Simulation summary

Ba3Rh(CN)3 [P63/m] by Boltzmann equation in r2SCAN → ratio of coherence conductivity κ_c to total lattice thermal conductivity κ_L at 300 K (BTE with the r2SCAN functional) 10.48 %, highest-to-lowest directional ratio of lattice thermal conductivity κ_l at 300 K obtained by solving the BTE with r2SCAN force constants 1.75, lattice thermal conductivity along the least conductive direction at 300 K (BTE, r2SCAN) 1.48 W/m·K, ⟨Γ/ω⟩ (phonon BTE, r2SCAN, 300 K) 5.32 %, r2SCAN BTE lattice thermal conductivity at 300 K, averaged over x, y and z 1.85 W/m·K
MgGa2HfO6 [R3] by r²SCAN → ΔE(VB1–VB2) 0.00 eV
amorphous Sn24.2Zn9.9Hf2.6O63.4 by r2SCAN+rVV10 (remark: a learned potential made the glass; this method failed its lab check; its conductivities tend to be low) → diffuson thermal conductivity (Allen-Feldman) at 300 K 0.813 W/m·K, 300 K thermal diffusivity 0.321 mm²/s
EuCa2SbBr3 [#123] by r2SCAN+rVV10 → number of electrons in occupied 5d states per Eu atom 1.3, centroid of the occupied Eu 5d PDOS (E_VBM = 0) -4.32 eV, number of electrons in occupied 4f states per Eu atom 7.0, centroid of the occupied Eu 4f PDOS (E_VBM = 0) -0.15 eV, number of electrons in occupied 5s states per Sb atom 1.6, centroid of the occupied Sb 5s PDOS (E_VBM = 0) -9.32 eV
BiHf [#198] by r²SCAN → 400–700 nm absorption cross section per volume of a sphere in water in the small-particle limit 10 μm²/μm³, 700–1350 nm absorption cross section per volume of a sphere in water in the small-particle limit 4.9 μm²/μm³
Fm-3m Au(111) on Fm-3m Tl2PtCl6(111) by r2SCAN+rVV10 → shortest nearest-neighbor distance across the interface 2.71 Å, interface dipole potential step ΔV -0.101 eV
Sn2Au3Ca [#12] by r²SCAN → (ρλ)_max (worst transport axis) 26.7 ×10⁻¹⁶ Ω m²
Nb3TaC2N2 [#156] by r²SCAN → enthalpy of formation -0.82 eV atom⁻¹
fergusonite lutetium tantalate [#15] by PBEsol, at the ground state's structure → estimated E_C − E_5d(Ce³⁺) 0.06 eV
TiMgAg2Se4 [#82], conduction electrons by r2SCAN+SOC (remark: The undoped crystal's own electrons and holes change the coefficient by 10 μV/K or more up to 10¹⁸ per cm³ at 900 K, and the second set's often at heavier doping and lower temperature too. Those values hang on the gap, and on giving electrons and holes the same relaxation time. r2SCAN usually makes a gap too narrow. HSE06 gives these bands a gap of 2.02 eV) → thermoelectric power at 600 K and a carrier density of 1e+18 cm⁻³ -702 uV/K, thermoelectric power at 600 K and a carrier density of 1e+19 cm⁻³ -504 uV/K, thermoelectric power at 600 K and a carrier density of 1e+20 cm⁻³ -308 uV/K, thermoelectric power at 600 K and a carrier density of 1e+21 cm⁻³ -126 uV/K
Zn2CuTa [#123] by r²SCAN → shortest Cu–Zn distance 2.53 Å, first-neighbor distance r(Ta–Ta) 2.81 Å
NdGeTaO6 [#149] by r2SCANh → ε(0) 20.4
PdCa2Sb2 [#12] by r2SCAN+rVV10 → enthalpy of formation -0.99 eV atom⁻¹
LaTi0.25Sc0.75O3 [Pnma], random alloy by r2SCAN+U → mixing energy per atom (ΔE_mix) 2.4 meV/atom, interaction parameter Ω 0.065 eV per shared site, net spin magnetic moment per atom 0.00 Bohr magnetons per atom, calculated density 5.88 g/cm³, excess volume over the linear Vegard interpolation between end members 0.0 %
SnTi2CaO6 [#38], conduction electrons by HSE06+SOC → thermoelectric power at 600 K and a carrier density of 1e+18 cm⁻³ -684 uV/K, thermoelectric power at 600 K and a carrier density of 1e+19 cm⁻³ -486 uV/K, thermoelectric power at 600 K and a carrier density of 1e+20 cm⁻³ -288 uV/K, thermoelectric power at 600 K and a carrier density of 1e+21 cm⁻³ -99 uV/K
Tl2NaKO2 [#8] by r²SCAN → density-of-states mass of conduction electrons 0.69 mₑ, conduction-band effective DOS at 300 K 1.4e+19 cm^-3, splitting between the lowest and second-lowest conduction bands 1.48 eV, hole eff. mass 1.6 mₑ, hole DOS mass m_dh 2.6 mₑ, hole effective density of states (Nv) at 300 K 1.1e+20 cm^-3
Cu3La3Sb4 [#220], (110) biaxial strain, ε_∥ = +1.5%, ε_⊥ = 0 by PBEsol → theoretical energy gap 0.21 eV
Sm2CeTl3S6 [#12] by r2SCAN+rVV10 → net magnetic moment excluding Sm 4f moments 1 μB per formula unit, magnetization μ_0M (Sm-4f moments not included) 0.036 T
InCdPS [#160], at T = 300 K by r2SCAN+rVV10 → lattice thermal conductivity (k_L) 17 W/m·K, isotopically pure lattice thermal conductivity 18 W/m·K, lattice thermal conductivity at a grain size of 100 nm 7.1 W/m·K, phonon thermal diffusivity 11 mm²/s, ρc_v 1.50 MJ/(m³ K), heat-capacity-weighted anharmonic phonon linewidth as a percentage of frequency 0.63
AgAlSi3O8 [P-1] by r²SCAN → average QTAIM charge of Ag 0.74 e, average QTAIM charge of Al 2.59 e, average QTAIM charge of Si 3.35 e, average QTAIM charge of O -1.67 e
Cs2Te3 [#36] by r²SCAN → Debye sound velocity 1.31 km s⁻¹, maximum sound velocity over all directions 2.17 km s⁻¹, slowest speed of sound in any crystal direction 1.08 km s⁻¹, acoustic impedance Z (polycrystal) 9.5 MRayl, Cahill–Watson–Pohl κ_L,min at T = 300 K 0.19 W/m·K
AlInZnSe4 [#82] by r2SCAN+rVV10 → incompressibility 44 GPa
Ca2Pt4Ge3Bi [#115] by r²SCAN → (ρλ)_max (worst transport axis) 33.3 ×10⁻¹⁶ Ω m²
AlAu5 [#65] by r²SCAN → principal EFG component V_zz at the Al site 0.48 ×10²¹ V/m², (V_xx − V_yy)/V_zz at the Al site 0.34, magnitude of e²qQ/h at the Al site 1.70 MHz, max. NQR freq. (Al) 0.500 MHz